| Formula | Symmetry | Case | Method | Remark | top zone-centre optical mode [cm⁻¹] |
|---|---|---|---|---|---|
| Al2 Br1 I1 S2 | Cm | - | PET-OMat-S+D3(BJ) (machine-learned potential) | without LO-TO splitting | 481 |
| TlLiZnS2 (thallium lithium zinc sulfide) | I-4m2 | - | PET-MAD-S 1.6 (machine-learned potential) | without LO-TO splitting | 427 |
| intermetallic MgPt2In | P4/mmm | - | PET-MAD-S 1.6 (machine-learned potential) | without LO-TO splitting | 275 |
| intermetallic HfZr3Pt2 | P4mm | - | HSE06 | without LO-TO splitting | 232 |
| GaAl4PSb4 | R3m | +3% biaxial strain in the (0001) plane | r2SCAN | without LO-TO splitting | 416 |
| intermetallic V3Mo5 | Im-3m | - | SevenNet-l3i5 (machine-learned potential) | without LO-TO splitting | 233 |
| Ni2FeRhO6 (nickel iron rhodium oxide) | R3 | - | r²SCAN+U | without LO-TO splitting | 644 |
| Hf2RuAu | Fm-3m | on the lattice of Hf2RuCu | r2SCAN | without LO-TO splitting | 161 |